DFT results

CdSiN$_2$ (space group No. 160); vdW-DF-C09; unit cell volume (hexagonal axes) 147.8 Å³; number of atoms in the cell 12; volume per atom 12.31 Å³